Computed values

Task: estimate the PBEsol+DMFT at 600 K with U = 10.3 eV result for high-temperature tetragonal La2CuO4 (u: 10.3, double counting: following, kelvin: 600).
Answer: magnetic-ion share of the DMFT DOS at the gap edge where that share is smaller (0 if gapless or if a wide band sets the gap) 44 %

Q: What does PBEsol+DMFT at 600 K give for Cr1 K1 O2 (R-3m, no. 166) (double counting: following, kelvin: 600)?
A: The magnetic-ion share of the DMFT DOS at the gap edge where that share is smaller (0 if gapless or if a wide band sets the gap) is 80 % and the DMFT average long-lived local moment per Cr atom is 2.9 Bohr magnetons.